First-principles data

| crystal | space group | functional | result |
|---|---|---|---|
| La3CuSnSe7 | P63 | r2SCAN | Kurtz–Perry effective second-harmonic generation coefficient dKP 16.6 pm/V; maximum second-order NLO coefficient d for co-polarized fundamental and SH waves 18.3 pm/V; Miller's delta 0.046 pm/V |
| MgAl2SiO6 | P2_1/c | r2SCAN | volume per atom 9.7 Å3/atom |